LiCa2Ga in Fm-3m was studied in DFT (PBE), where its density ρ equals 2.47 g cm⁻³, its energy relative to competing phases equals -5 meV atom⁻¹, its cohesive energy Ec equals 2.29 eV/atom and its Fermi-level density of states equals 0.64 per eV per atom.